DFT results

LiMnIrO6 (C2) by r2SCAN meta-GGA → DOS effective mass md* of the conduction band 8.0 m0, NC (300 K) 5.7e+20 cm^-3, spacing of the two lowest conduction bands in the spin channel of the CBM 0.32 eV, mh* 2.7 m0, m*_DOS,h 4.3 m0, effective valence band density of states (300 K) 2.2e+20 cm^-3
Hg₂S₃SeSi (P1) by r2SCAN meta-GGA → electron effective mass 0.22 m0
CuPd₆Rh (P4/mmm) by r2SCAN meta-GGA → reflectivity (450 nm) 67 %, reflectivity (550 nm) 71 %, reflectivity (633 nm) 73 %, reflectivity (650 nm) 73 %
F₆H₆LiO₂Ti (C2/m) by r2SCAN+U+rVV10 → DOS effective mass md* of the conduction band 12 m0, NC (300 K) 1.1e+21 cm^-3, spacing of the two lowest conduction bands in the spin channel of the CBM 0.10 eV, separation between the spin-up and spin-down conduction band minima 0.70 eV, m*_DOS,h 21 m0, effective valence band density of states (300 K) 2.4e+21 cm^-3
TiPd5Zn (P4/mmm) by DFT (PBEsol) → density of states N(E) averaged over approximately EF ± 0.2 eV 0.736 states/eV per atom, arithmetic mean of the Voigt and Reuss shear moduli 64.14 GPa, E_VRH 170.2 GPa, C11 239.6 GPa, C12 116.9 GPa, C13 144.5 GPa
AlCdCuTe₃ (Cm) by r2SCAN+rVV10 → relative change in cell parameter a (%) for a relative volume change of 1% 0.33, Δb/b (%) per 1% ΔV/V 0.35, per cent change in c-axis length for a unit-cell volume change of 1 per cent 0.32
ClF₂Na (R3̄m) by r2SCAN meta-GGA → formation energy relative to the convex hull 9 meV/atom, cohesive energy per atom 2.77 eV/atom, mass density 2.39 g/cc
Pd₃RhSb₂ (C2/m) by r2SCAN meta-GGA → free-carrier plasma frequency 3.81 eV, RMS Fermi velocity 3.90 ×10⁵ m/s, figure of merit ρ0λ 15.3 ×10⁻¹⁶ Ω m², smallest principal plasma frequency 3.22 eV, maximum plasma energy ħω_p 4.38 eV, resistivity scaling figure of merit ρλ for the best axis 11.7 ×10⁻¹⁶ Ω m²